At the HSE06 level, Ag3ScIn2Se6 [C2/m] shows a mean bond length at the Sc site for 6-fold coordination of 2.726 Å and a mean bond length at the In site for 6-fold coordination of 2.752 Å.